{"formula": "SrPtSi", "sg": "P213, cubic", "xc": "DFT (r2SCAN)", "remark": "metallic, and in good metals electrons carry most of the heat", "electronic thermal conductivity by Wiedemann Franz at 300 K [W/(m K)]": 32, "bulk over shear modulus": 2.92, "longitudinal sound speed [km/s]": 4.13, "transverse sound speed [km/s]": 2.00, "mean sound speed [km/s]": 2.25, "Debye temperature [K]": 235, "minimum lattice thermal conductivity [W/(m K)]": 0.56}
{"formula": "Ba3Sb2O8", "sg": "R-3m, rhombohedral", "xc": "DFT (r2SCAN)", "electronic permittivity by r2SCAN": 3.48}
{"formula": "melt-quenched amorphous S0.36Sb0.33Te0.31", "xc": "r²SCAN+rVV10", "remark": "a learned potential made the glass; its conductivities tend to be high", "Cahill-Pohl minimum thermal conductivity at 300 K [W/(m K)]": 0.27, "Cahill-Pohl minimum thermal conductivity at high temperature [W/(m K)]": 0.28, "longitudinal speed of sound [km/s]": 2.36, "transverse speed of sound [km/s]": 1.28}
{"formula": "Zn4MnO5", "sg": "P3m1, trigonal", "xc": "r²SCAN+U", "electron mass (in the ab plane) [m_e]": 0.23, "electron mass (along c) [m_e]": 0.28}
{"formula": "Hf3Pd2PtAl3", "sg": "P-6, hexagonal", "xc": "DFT (r2SCAN)", "mean Bader basin volume (Hf) [Å³]": 14.1, "mean Bader basin volume (Pd) [Å³]": 27.2, "mean Bader basin volume (Pt) [Å³]": 28.9, "mean Bader basin volume (Al) [Å³]": 10.1}
{"formula": "RbBaMnO4", "sg": "Pnma, orthorhombic", "case": "(210) face, O-terminated, with O beneath, from the bulk band edges", "xc": "r²SCAN+U", "surface electron affinity [eV]": 2.9}
{"formula": "Hf4BN3", "sg": "Pm-3m, cubic", "xc": "DFT (r2SCAN)", "volume [Å³/atom]": 12}
{"formula": "Sc4IrAl3", "sg": "Pmmm, orthorhombic", "case": "(001) face", "xc": "DFT (r2SCAN)", "surface energy [J/m2]": 1.5}
{"formula": "BaIn2F8", "sg": "C2/m, monoclinic", "xc": "DFT (r2SCAN)", "bulk modulus [GPa]": 106}
{"formula": "Sc2MgInN", "sg": "P4/mmm", "xc": "DFT (r2SCAN)", "electrons per atom (filled shells, Sc 3d)": 1.7, "band centre from the Fermi level (filled shells, Sc 3d) [eV]": -2.35, "electrons per atom (filled shells, In 5s)": 1.3, "band centre from the Fermi level (filled shells, In 5s) [eV]": -6.05, "electrons per atom (filled shells, In 5p)": 3.1, "band centre from the Fermi level (filled shells, In 5p) [eV]": -1.86}
{"formula": "Y3AsBi2", "sg": "P-3m1, trigonal", "xc": "hybrid DFT (HSE06)", "elastic constant C33 [GPa]": 106.8, "elastic constant C44 [GPa]": 54.13, "Poisson's ratio (Hill average)": 0.240, "longitudinal speed of sound in a polycrystal [km/s]": 4.052, "transverse speed of sound in a polycrystal [km/s]": 2.371, "elastic Debye temperature [K]": 255.1}
{"formula": "Au3Ag3Al2", "sg": "P-62m, hexagonal", "case": "(10-10) face, film thickness 18.8 Å", "xc": "DFT (LDA)", "work function [eV]": 4.7}